With PET-MAD-S 1.6+D3(BJ) (machine-learned potential), we obtain for K2PtH4 [P42/mnm] a volume of the unit cell of 244.5 Å³ and a number of formula units Z of 2.
Calculations on TiSiO4 (titanium orthosilicate) [P321] with MACE-MPA-0 (machine-learned potential) yield a volume of the unit cell (12 atoms) of 229.3 Å³ and a volume per atom of 19.11 Å³.
Calculations on BaLaRu2Ge2 [P4mm] with BEEF-vdW yield a volume of the unit cell of 150.2 Å³, a number of formula units Z of 1 and a volume per atom of 25.03 Å³.
Calculations on Cd3SSe2 [P3m1] with SevenNet-0 (machine-learned potential) yield a volume of the unit cell (Z = 1) of 172.2 Å³.
With r2SCAN, we obtain for NiPd2 [I4/mmm] a volume of the unit cell (6 atoms) of 81.72 Å³.
With HSE06, we obtain for RuWO4 [I41md] a volume of the unit cell of 260.1 Å³ and a number of formula units Z of 4.
With r2SCAN, we obtain for LaSO [Cmce] a volume of the unit cell (Z = 8) of 467.9 Å³.
Calculations on ZnO [R3m] with r2SCAN yield a volume of the unit cell (hexagonal axes, 18 atoms) of 212.5 Å³.
Calculations on YSc3In3N7 [R3m] with PBEsol yield a volume of the unit cell (hexagonal axes) of 513.1 Å³ and a number of formula units Z of 3.
With r2SCAN, we obtain for DyMoC2 [Pnma] a volume of the unit cell of 207.2 Å³ and a number of atoms in the cell of 16.
Calculations on K2NaTlSn2O6 [Cm] with r2SCAN yield a volume of the unit cell of 356.9 Å³ and a number of formula units Z of 2.
Calculations on B2NP [P-6m2] with rev-vdW-DF2 yield a volume of the unit cell of 49.07 Å³ and a number of atoms in the cell of 4.